{"compound": "Hf2NiOs", "space_group": "Fm-3m", "method": "r²SCAN", "cell volume [Å³]": 265.4, "number of formula units Z": 4}
{"compound": "CaCuZn2", "space_group": "R3m", "method": "GGA-PBEsol", "unit cell volume (hexagonal axes, 12 atoms) [Å³]": 230.2, "volume per atom [Å³]": 19.18}
{"compound": "MgV2O4", "space_group": "R3m", "method": "GGA-PBEsol", "remark": "not the ground state; doubtful", "volume of the unit cell (hexagonal axes) [Å³]": 431.7, "number of atoms in the cell": 42}
{"compound": "Cs2NiF6", "space_group": "Fm-3m", "method": "r²SCAN", "unit cell volume (36 atoms) [Å³]": 703.8}